Calculated properties

1. CsInCl3 (Fm-3m): r2SCAN+rVV10 conventional cell volume (Z = 8) 1295 Å³